First-principles data

We ran DFT-HSE06 on the $\mathrm{Sb_{Si}}$–$\mathrm{V_{Si}}$ complex in zinc-blende Si$_{0.5}$Ge$_{0.5}$ [F$\bar{4}$3m, #216] (long-range-ordered alloy) (remark: Sb_Si–v_Si(+1) can rearrange into a lower defect; Sb_Si–v_Si can rearrange into a lower defect) and found that its pair binding energy for E$_{F}$ at the VBM (> 0 is attractive) is 0.25 eV.